Calculated properties

Formula	Space group	Method	Result
monoclinic LiCoV3O8	C2/m, #12	PBE+U	unit cell volume 307.8 Å³; number of formula units Z 2
hexagonal La2Ir2I	P63/mmc, #194	PBE	unit cell volume (10 atoms) 293.2 Å³